DFT results

r²SCAN+rVV10 run on K₃CeY₂S₆ (No. 12) finished: V/N = 26.3 A^3/atom
PET-OMat-S (machine-learned potential) run on Cs₂SCl₄Br₂ (No. 139) finished: C44 = 8.81 GPa, Voigt-Reuss-Hill Poisson ratio ν_VRH = 0.252, longitudinal acoustic velocity (polycrystalline average) = 2.473 km/s, isotropic aggregate V_S = 1.423 km/s, θ_D from the mean sound velocity = 145.1 K
r²SCAN run on Y₃Cu₂Ga (No. 123) finished: real part ε_1 of the complex permittivity for 633 nm light = -1.2, imaginary part of the dielectric function at 633 nm = 16
r²SCAN run on Sc₂S₃ (discandium trisulfide) (No. 15), at 600 kelvin finished: median mean free path of heat-carrying phonons = 19 nm, median group velocity v_g of the heat carriers = 3.3 km/s, median phonon scattering time for heat-carrying modes = 4.9 ps
r²SCAN run on Sr₂BiSbO₆ (No. 201) finished: pressure derivative of the band gap = 14.9 meV/GPa, calculated dE_g/d ln V = -2.06 eV, calculated volume deformation potential of the minimum direct band gap = -3.14 eV, bulk modulus = 138 GPa
r²SCAN+U run on MnAlCrO₄ spinel (No. 74) finished: pressure derivative of the band gap = -0.7 meV/GPa, calculated dE_g/d ln V = 0.14 eV, logarithmic derivative of the magnetic moment with respect to volume = 0.17, bulk modulus = 192 GPa
GGA-PBEsol run on CuGaI4 (I-4), at 0.5 GPa (remark: without LO-TO splitting) finished: maximum zone-center phonon frequency (no LO-TO splitting) = 212 1/cm
r²SCAN+U+rVV10 run on KUVCl₆ (No. 163) finished: minimum vanadium–chlorine bond distance d_min = 2.51 angstrom, minimum uranium–chlorine bond distance d_min = 2.76 angstrom, minimum potassium–chlorine bond distance d_min = 3.07 angstrom
SG4 run on MgGeSbAs (No. 81), (2+2) SL finished: direction-averaged hole mass m_h (harmonic mean) = 0.134 m₀
HSE run on LuGa₂Al₄P₇ (No. 44) finished: calculated minimum direct band gap = 2.008 eV
r²SCAN+rVV10 run on C₁₂H₁₆N₂ (No. 14) finished: E_form = 0.01 eV/atom
r²SCAN+U run on Na₁₇Fe₅O₁₆ (No. 8) (remark: the magnetic order is undecided) finished: magnetic moment = 0.13 μB/atom